Calculated properties

Crystal; Symmetry; Method; Result
Rb4Cr3Cl10; P-1; r2SCAN+U+rVV10; "volume of the unit cell 463.2 Å³; number of atoms in the cell 17"
Y3ScZn4; Im-3m; r²SCAN; "volume of the unit cell 346.4 Å³; number of atoms in the cell 16; volume per atom 21.65 Å³"
TiMo2; I4/mmm; GGA-PBEsol; "volume of the unit cell (6 atoms) 91.94 Å³; volume per atom 15.32 Å³"
Tl7Pb5; Pmm2; r²SCAN; "volume of the unit cell 367.9 Å³; number of formula units Z 1"
ordered SnS0.8Se0.2; Immm; PET-MAD-S 1.6 (machine-learned potential); volume of the unit cell (20 atoms) 505.5 Å³
Mg4TlSb; R-3m; GGA-PBEsol; "volume of the unit cell (hexagonal axes) 464.3 Å³; number of formula units Z 3"
Ti6IrCu; Pm-3; r²SCAN; "volume of the unit cell (Z = 1) 124.6 Å³; volume per atom 15.57 Å³"
SrSO3; P21/m; SevenNet-0 (machine-learned potential); "volume of the unit cell 145.6 Å³; number of formula units Z 2; volume per atom 14.56 Å³"
wurtzite zinc sulfide; P6_3mc; vdW-DF-cx; volume of the unit cell (4 atoms) 77.76 Å³
KFe(CN)3; Fm-3m; r2SCAN+rVV10; "volume of the unit cell 965.8 Å³; number of atoms in the cell 64"
MgBe2N2; Pnma; r2SCAN+rVV10; "volume of the unit cell (Z = 4) 151.6 Å³; volume per atom 7.580 Å³"
Ba3B2Hf3O12; P-62m; SevenNet-0 (machine-learned potential); "volume of the unit cell 291.1 Å³; number of formula units Z 1; volume per atom 14.55 Å³"
AgUO2(AsO4); P-1; r²SCAN; "volume of the unit cell 293.8 Å³; number of atoms in the cell 18"
ordered Hg0.8Cd0.2S0.6Se0.4; I4mm; HSE06; volume of the unit cell (20 atoms) 438.1 Å³
MnFe2Co; P-6m2; MACE-MPA-0 (machine-learned potential); "volume of the unit cell 43.98 Å³; number of formula units Z 1; volume per atom 10.99 Å³"
TmRhSn; P-62m; r²SCAN; "volume of the unit cell 182.0 Å³; number of formula units Z 3"
Ti2Bi5O12; C2/m; LDA; volume of the unit cell (Z = 2) 524.2 Å³
Cs2Na2MgZnO4; C2; r2SCAN-L; "volume of the unit cell 331.6 Å³; number of atoms in the cell 20"
Cu3AlIn2O6; C2/m; r²SCAN; volume of the unit cell (24 atoms) 295.8 Å³
HfCu3Se3S; R3m; HSE06; "volume of the unit cell (hexagonal axes) 564.4 Å³; number of formula units Z 3"
IrPt3Sb4; P-3m1; r²SCAN; volume of the unit cell (Z = 1) 164.3 Å³
TiVSi4; Amm2; r²SCAN; volume of the unit cell (12 atoms) 161.6 Å³
Cs2HgS; Fm-3m; r²SCAN; "volume of the unit cell 604.2 Å³; number of formula units Z 4; volume per atom 37.76 Å³"
Tb4C2N; C2/m; r²SCAN; "volume of the unit cell (Z = 2) 263.5 Å³; volume per atom 18.82 Å³"
Mn3Fe3Sn2N2; P-4m2; GGA-PBE; "volume of the unit cell 119.9 Å³; number of atoms in the cell 10; volume per atom 11.99 Å³"
NbAs (niobium arsenide); Fm-3m; GGA-PBE; "volume of the unit cell (8 atoms) 147.1 Å³; volume per atom 18.38 Å³"
GdNi4B; P6/mmm; r²SCAN; "volume of the unit cell 147.1 Å³; number of formula units Z 2; volume per atom 12.26 Å³"
HgBe3S4; P3m1; SevenNet-0 (machine-learned potential); "volume of the unit cell 136.0 Å³; number of atoms in the cell 8"
Zr4Cu3AuAlGa3; R3m; GGA-PBEsol; volume of the unit cell (hexagonal axes, 36 atoms) 651.4 Å³
MgZn3STe3; Amm2; PET-MAD-S 1.6 (machine-learned potential); "volume of the unit cell 436.6 Å³; number of formula units Z 2"
wurtzite cadmium selenide; -; PBE+D4; "volume of the unit cell 116.2 Å³; number of atoms in the cell 4; volume per atom 29.05 Å³"
KNpGeO5; C2/c; r²SCAN; "volume of the unit cell 502.4 Å³; number of atoms in the cell 32; volume per atom 15.70 Å³"